hexagonal NiPtCo4 (space group P6/mmm)
functional: r2SCAN
unit cell volume: 70.61 Å³
number of atoms in the cell: 6